Calculations on Tb6NiBr10 (P-1) with r2SCAN+rVV10 yield a bulk over shear modulus of 1.58, a longitudinal sound speed of 2.73 km/s, a transverse sound speed of 1.60 km/s, a mean sound speed of 1.77 km/s, a Debye temperature of 169 K and a minimum lattice thermal conductivity of 0.34 W/(m K).